{"compound": "BeTiN₂", "space_group": "Pna2₁, #33", "method": "r²SCAN", "magnetic moment [μB per formula unit]": 0.00}
{"compound": "Nd₂MnReSn₂", "space_group": "P4̄m2, #115", "method": "r²SCAN", "remark": "doubtful; another spin order may be lower", "magnetic moment [μB per formula unit]": 9.70}
{"compound": "RbCoH3", "space_group": "Pm-3m", "method": "r²SCAN", "magnetic moment [μB/formula unit]": 1.0}
{"compound": "B2 AuMn", "space_group": "Pm-3m", "method": "GGA-PBEsol", "remark": "not the ground state", "total spin moment [μB per formula unit]": 4.03}
{"compound": "AgHg2InS4", "space_group": "Cm", "method": "r²SCAN", "net magnetic moment [μB/formula unit]": 0.00}
{"compound": "CeHg₄Pb", "space_group": "P6/mmm, #191", "method": "r²SCAN", "magnetic moment [μB/formula unit]": 1.23}
{"compound": "FeRh5Al6", "space_group": "P-3m1", "method": "r²SCAN", "total spin moment [μB/formula unit]": 0.41}
{"compound": "Ti2TeS2", "space_group": "P21/m", "method": "r²SCAN", "magnetic moment per formula unit [μB]": 0.00}